DFT results

Compound  Space group  Case  Functional  Result
intermetallic BaCa$_2$Mg$_9$  R$\bar{3}$m  (0001) face, top layer BaMg$_2$, then 3 Mg and, on the other side, top layer 3 Mg, then Ca  r2SCAN  average surface energy of the two slab faces 0.68 J/m2; mean direction-averaged surface stress (tensile positive) 0.4 N/m
lanthanum osmium silicide LaOs$_2$Si$_2$  I4/mmm  (001) face, top layer Si, then 2 Os and, on the other side, top layer La, then Si  r2SCAN  average surface energy of the two slab faces 1.51 J/m2; mean direction-averaged surface stress (tensile positive) 0.4 N/m
(0001)-oriented Co7Dy2B3 surface  No. 191  outermost layer DyCo2, subsurface 3 Co and, on the other side, outermost layer 3 Co, subsurface Dy  r2SCAN  average surface energy of the two slab faces 2.15 J/m2; mean direction-averaged surface stress (tensile positive) 0.2 N/m
barium magnesium bismuth antimonide Ba$_2$MgBiSb  Cmc2$_1$  (021) face, top layer a half-occupied layer of Ba, then a half-occupied layer of BaSb and BaBi and, on the other side, top layer a half-occupied layer of BaSb, then a half-occupied layer of Ba and Sb  r²SCAN+rVV10  average surface energy of the two slab faces 0.69 J/m2; mean direction-averaged surface stress (tensile positive) 0.0 N/m
TiV2O4  Fd-3m  (100) surface, ending in Ti over V2O4 and, on the other side, ending in V2O4 over Ti  r²SCAN+U  average surface energy of the two slab faces 1.70 J/m2; unoccupied surface-state position below the conduction band edge 0.69 eV; mean direction-averaged surface stress (tensile positive) 1.7 N/m
A-site-ordered perovskite YCu$_3$Mn$_4$O$_{12}$  Im$\bar{3}$  (211) face, top layer O, then YMn (out of YCuMn$_2$), O, O and O and, on the other side, top layer O, then CuMn (out of YCuMn$_2$) and O  r2SCAN  average surface energy of the two slab faces 1.56 J/m2; mean direction-averaged surface stress (tensile positive) 1.4 N/m
intermetallic LaRhPd  Imma  (001) face, top layer 2 Pd, then La and, on the other side, top layer La, then 2 Rh  r2SCAN  average surface energy of the two slab faces 1.32 J/m2; mean direction-averaged surface stress (tensile positive) 1.5 N/m
thorium rhodium silicide ThRhSi$_3$  I4mm  (001) face, top layer Th, then Si and, on the other side, top layer Rh, then 2 Si  r2SCAN  average surface energy of the two slab faces 1.84 J/m2; mean direction-averaged surface stress (tensile positive) 1.4 N/m